Calculated properties

[DFT-r2SCAN] orthorhombic Pd₃Sn₂P [Cmc2₁, no. 36]: cell volume V = 437.3 Å³, number of formula units Z = 4
[r2SCAN+rVV10] CuBeF4 [Pnma]: cell volume V (24 atoms) = 261.6 Å³
[DFT-PBEsol] LiLaHfTiO6 [F-43m]: cell volume V (Z = 4) = 494.0 Å³
[DFT-r2SCAN] hexagonal NaHgSb [P6₃/mmc, no. 194]: cell volume V = 175.9 Å³, number of formula units Z = 2
[DFT-PBEsol] orthorhombic In₃GaAs₂Sb₂ [Amm2, no. 38]: cell volume V = 478.5 Å³, number of formula units Z = 2, volume per atom = 29.90 Å³
[DFT-HSE06] PdNiSi [P4/nmm]: cell volume V = 74.72 Å³, number of formula units Z = 2
[DFT-PBEsol] orthorhombic SrHg₂ [Cmmm, no. 65] (remark: doubtful: the cell's symmetry or starting geometry may have kept it from a lower structure): cell volume V (6 atoms) = 165.4 Å³
[PW91] hexagonal InN: cell volume V (Z = 2) = 63.70 Å³
[MS-PBEl] hexagonal SrAuAs [P-6m2, no. 187]: cell volume V = 76.14 Å³, number of formula units Z = 1, volume per atom = 25.38 Å³
[DFT-PBEsol] tetragonal Cs₄KCuO₂S [P4/mmm, no. 123]: cell volume V = 292.1 Å³, number of atoms in the cell = 9, volume per atom = 32.45 Å³
[HSE12s] orthorhombic ordered Na₂AgP₀.₅Sb₀.₅ [Amm2, no. 38]: cell volume V = 389.4 Å³, number of atoms in the cell = 16
[DFT (LDA)] TiS2 [P-3m1]: cell volume V = 52.15 Å³, number of atoms in the cell = 3